First-principles data

compound  space group  system  theory  E_vac − E_VBM [eV]  observed
rhombohedral In2C3N6  R-3c  (01-12) surface  r2SCAN  6.64  -
monoclinic Al2CaO4  P21/m  (010) surface, terminated by Al2CaO4 over Al2CaO4, from the bulk band edges  HSE06  6.31  -
wurtz-stannite CdLi2SiS4  -  (110) surface, terminated by Cd over S, from the bulk band edges  HSE06  6.63  -
monoclinic NiAgF5  C2/c  (010) surface, terminated by a half-occupied layer of F over 3 F, from the bulk band edges  r²SCAN+U  9.13  -
orthorhombic AgNa2Cl3  Immm  (100) surface, thickness t = 7.9 Å  r2SCAN  5.68  -
tetragonal PdAg2F4  I4/mmm  (301) surface, terminated by AgF2 over Pd, from the bulk band edges  HSE06  7.34  -
rock-salt ZnO  Fm-3m  (210) surface, ending in half a plane of ZnO over ZnO, from the bulk band edges  HSE06  6.05  ZnO (P63mc): surface ionisation energy = 7.82 eV (photothreshold)
rhombohedral Cr2S3  R-3  (0001) surface, terminated by a half-occupied layer of Cr over 3 S, from the bulk band edges  r2SCAN  5.10  -
triclinic BaRe2O8·H2O  P-1  (001) surface, terminated by 2 H over 2 O, from the bulk band edges  HSE06  8.16  -
rhombohedral Ti7Ca2O16  R-3  (02-21) surface, terminated by O over 3 O and Ti, from the bulk band edges  r2SCAN  6.91  -
rhombohedral NiCsF3  R-3m  (01-12) surface, terminated by a half-occupied layer of F over Cs, from the bulk band edges  HSE06  7.24  -
orthorhombic ZnBa2S3  Pnma  (013) surface  r2SCAN  4.62  -
ThRu4P12  Im-3  (211) surface, ending in Ru (out of ThRu2) over P, from the bulk band edges  r2SCAN  4.04  -
InGaS2  P21/m  (010) surface, 7.3 Å film  HSE06  5.58  -
tetragonal SrTe2  I4/mcm  (100) surface, thickness t = 3.5 Å  PBEsol+D3  4.44  -
orthorhombic MnBiS2Cl  Pnma  (101) surface, terminated by Cl over S, from the bulk band edges  r2SCAN  5.91  -
monoclinic VRbP2S7  C2  (10-1) surface, terminated by S over P, S, S and RbVS, from the bulk band edges  r²SCAN+rVV10  5.53  -
triclinic ordered Ge0.3125Si0.6875  P1  (010) surface, terminated by Ge over Si and Si, from the bulk band edges  r2SCAN  5.00  -
Sr3Sn2O7  Cmcm  (111) surface, ending in O over Sr, from the bulk band edges  r2SCAN  5.19  -
monoclinic SrSi7N10  Pc  (010) surface, terminated by N over Sr, 2 Si and 2 N, from the bulk band edges  HSE06  5.94  -
monoclinic PbSrGeO5  C2/c  (100) surface  r2SCAN  6.56  -
double perovskite TaAlCa2O6  -  (010) surface, terminated by 2 O over Ca, from the bulk band edges  HSE06  7.92  -
CrThS3  Pnma  (001) surface, ending in 2 S over S, from the bulk band edges  r2SCAN  4.34  -
orthorhombic H2SiCO  I212121  (001) surface  r²SCAN+rVV10  6.15  -